DFT results

Task: estimate the r2SCAN result for La₂Ni₃Ru (R-3m).
Answer: E_hull 11 meV atom⁻¹, cohesive energy (E_coh) 4.94 eV atom⁻¹, total density of states (TDOS) at EF 0.63 per eV per atom, unenhanced Sommerfeld coefficient γ 8.94 mJ/(mol K²) and ρ 9.16 g/cm³